Q: What does HSE06 + SOC give for holes in HgCd3Te4 (P-43m)?
A: The S at carrier concentration 1e+18 cm⁻³ and T = 300 K is 452 uV/K, the S at carrier concentration 1e+19 cm⁻³ and T = 300 K is 259 uV/K, the S at carrier concentration 1e+20 cm⁻³ and T = 300 K is 98 uV/K and the S at carrier concentration 1e+21 cm⁻³ and T = 300 K is 28 uV/K.

Q: What does r²SCAN + SOC give for holes in monoclinic RbH2PO4 (P21/m) (remark: The holes are so heavy that they may hop rather than move in bands, which the calculation assumes)?
A: The S at carrier concentration 1e+18 cm⁻³ and T = 300 K is 707 uV/K, the S at carrier concentration 1e+19 cm⁻³ and T = 300 K is 509 uV/K, the S at carrier concentration 1e+20 cm⁻³ and T = 300 K is 313 uV/K and the S at carrier concentration 1e+21 cm⁻³ and T = 300 K is 129 uV/K.

Task: estimate the r²SCAN + SOC result for holes in K2PdF6 (P-3m1) (remark: The holes are so heavy that they may hop rather than move in bands, which the calculation assumes).
Answer: S at carrier concentration 1e+18 cm⁻³ and T = 300 K 803 uV/K, S at carrier concentration 1e+19 cm⁻³ and T = 300 K 604 uV/K, S at carrier concentration 1e+20 cm⁻³ and T = 300 K 406 uV/K and S at carrier concentration 1e+21 cm⁻³ and T = 300 K 208 uV/K

Task: estimate the r²SCAN + SOC result for hole-type charge carriers in BaTiGe2O7 (#5).
Answer: S at carrier concentration 1e+18 cm⁻³ and T = 300 K 653 uV/K, S at carrier concentration 1e+19 cm⁻³ and T = 300 K 456 uV/K, S at carrier concentration 1e+20 cm⁻³ and T = 300 K 265 uV/K and S at carrier concentration 1e+21 cm⁻³ and T = 300 K 118 uV/K

Q: What does r²SCAN + SOC give for hole-type charge carriers in InSbTe3 (#11) (remark: The undoped crystal's own electrons and holes change the coefficient by 10 μV/K or more up to 10²⁰ per cm³ at 300 K, up to 10²¹ at 600 K and up to 10²¹ at 900 K, and the second set's often at heavier doping and lower temperature too. Those values, of which some even have their sign reversed, hang on the overlap, and on giving electrons and holes the same relaxation time. r2SCAN can close a real gap. HSE06 gives these bands no gap)?
A: The S at carrier concentration 1e+18 cm⁻³ and T = 300 K is 1 uV/K, the S at carrier concentration 1e+19 cm⁻³ and T = 300 K is 6 uV/K, the S at carrier concentration 1e+20 cm⁻³ and T = 300 K is 40 uV/K and the S at carrier concentration 1e+21 cm⁻³ and T = 300 K is 42 uV/K.

Task: estimate the r²SCAN + SOC result for holes in Li2MgSi (P-43m) (remark: The undoped crystal's own electrons and holes change the coefficient by 10 μV/K or more up to 10¹⁹ per cm³ at 600 K and up to 10²⁰ at 900 K, and the second set's often at heavier doping and lower temperature too. Those values hang on the gap, and on giving electrons and holes the same relaxation time. r2SCAN usually makes a gap too narrow. HSE06 gives these bands a gap of 0.49 eV).
Answer: S at carrier concentration 1e+18 cm⁻³ and T = 300 K 575 uV/K, S at carrier concentration 1e+19 cm⁻³ and T = 300 K 380 uV/K, S at carrier concentration 1e+20 cm⁻³ and T = 300 K 191 uV/K and S at carrier concentration 1e+21 cm⁻³ and T = 300 K 48 uV/K

Q: What does r²SCAN + SOC give for holes in Cu3AsSeS3 (Cm) (remark: The undoped crystal's own electrons and holes change the coefficient by 10 μV/K or more up to 10²⁰ per cm³ at 300 K, up to 10²¹ at 600 K and up to 10²¹ at 900 K, and the second set's often at heavier doping and lower temperature too. Those values hang on the overlap, and on giving electrons and holes the same relaxation time. r2SCAN can close a real gap. HSE06 gives these bands a gap of 0.39 eV)?
A: The S at carrier concentration 1e+18 cm⁻³ and T = 300 K is 34 uV/K, the S at carrier concentration 1e+19 cm⁻³ and T = 300 K is 36 uV/K, the S at carrier concentration 1e+20 cm⁻³ and T = 300 K is 53 uV/K and the S at carrier concentration 1e+21 cm⁻³ and T = 300 K is 56 uV/K.

Task: estimate the r²SCAN + SOC result for holes in Bi2Te3 (C2/m) (remark: The undoped crystal's own electrons and holes change the coefficient by 10 μV/K or more up to 10¹⁹ per cm³ at 300 K, up to 10²⁰ at 600 K and up to 10²⁰ at 900 K, and the second set's often at heavier doping and lower temperature too. Those values, of which some even have their sign reversed, hang on the gap, and on giving electrons and holes the same relaxation time. r2SCAN usually makes a gap too narrow. HSE06 gives these bands a gap of 0.13 eV).
Answer: S at carrier concentration 1e+18 cm⁻³ and T = 300 K -25 uV/K, S at carrier concentration 1e+19 cm⁻³ and T = 300 K 175 uV/K, S at carrier concentration 1e+20 cm⁻³ and T = 300 K 144 uV/K and S at carrier concentration 1e+21 cm⁻³ and T = 300 K 42 uV/K

Q: What does HSE06 + SOC give for n-type carriers in monoclinic Cu2SiS3 (#9)?
A: The S at carrier concentration 1e+18 cm⁻³ and T = 300 K is -347 uV/K, the S at carrier concentration 1e+19 cm⁻³ and T = 300 K is -174 uV/K, the S at carrier concentration 1e+20 cm⁻³ and T = 300 K is -115 uV/K and the S at carrier concentration 1e+21 cm⁻³ and T = 300 K is -72 uV/K.

Q: What does r²SCAN + SOC give for n-type carriers in Mg5CdO6 (#12)?
A: The S at carrier concentration 1e+18 cm⁻³ and T = 300 K is -356 uV/K, the S at carrier concentration 1e+19 cm⁻³ and T = 300 K is -170 uV/K and the S at carrier concentration 1e+20 cm⁻³ and T = 300 K is -49 uV/K.

Task: estimate the HSE06 + SOC result for hole-type charge carriers in wurtzite-stannite Ag2ZnGeS4.
Answer: S at carrier concentration 1e+18 cm⁻³ and T = 300 K 516 uV/K, S at carrier concentration 1e+19 cm⁻³ and T = 300 K 321 uV/K, S at carrier concentration 1e+20 cm⁻³ and T = 300 K 148 uV/K and S at carrier concentration 1e+21 cm⁻³ and T = 300 K 60 uV/K

Q: What does HSE06 + SOC give for hole-type charge carriers in CdO (#216)?
A: The S at carrier concentration 1e+18 cm⁻³ and T = 300 K is 663 uV/K, the S at carrier concentration 1e+19 cm⁻³ and T = 300 K is 466 uV/K, the S at carrier concentration 1e+20 cm⁻³ and T = 300 K is 273 uV/K and the S at carrier concentration 1e+21 cm⁻³ and T = 300 K is 104 uV/K.

Q: What does r²SCAN + SOC give for holes in ZnAl2Te3Se (P1)?
A: The S at carrier concentration 1e+18 cm⁻³ and T = 300 K is 449 uV/K, the S at carrier concentration 1e+19 cm⁻³ and T = 300 K is 261 uV/K, the S at carrier concentration 1e+20 cm⁻³ and T = 300 K is 126 uV/K and the S at carrier concentration 1e+21 cm⁻³ and T = 300 K is 65 uV/K.

Q: What does r²SCAN + SOC give for n-type carriers in Ag3SF (#146) (remark: The undoped crystal's own electrons and holes change the coefficient by 10 μV/K or more up to 10¹⁹ per cm³ at 900 K, and the second set's often at heavier doping and lower temperature too. Those values hang on the gap, and on giving electrons and holes the same relaxation time. r2SCAN usually makes a gap too narrow. HSE06 gives these bands a gap of 1.43 eV)?
A: The S at carrier concentration 1e+18 cm⁻³ and T = 300 K is -342 uV/K, the S at carrier concentration 1e+19 cm⁻³ and T = 300 K is -159 uV/K and the S at carrier concentration 1e+20 cm⁻³ and T = 300 K is -47 uV/K.

Q: What does r²SCAN + SOC give for hole-type charge carriers in RbCaH3 (#221)?
A: The S at carrier concentration 1e+18 cm⁻³ and T = 300 K is 761 uV/K, the S at carrier concentration 1e+19 cm⁻³ and T = 300 K is 563 uV/K, the S at carrier concentration 1e+20 cm⁻³ and T = 300 K is 366 uV/K and the S at carrier concentration 1e+21 cm⁻³ and T = 300 K is 179 uV/K.

Q: What does r²SCAN + SOC give for n-type carriers in As2O5 (#92)?
A: The S at carrier concentration 1e+18 cm⁻³ and T = 300 K is -374 uV/K, the S at carrier concentration 1e+19 cm⁻³ and T = 300 K is -187 uV/K and the S at carrier concentration 1e+20 cm⁻³ and T = 300 K is -56 uV/K.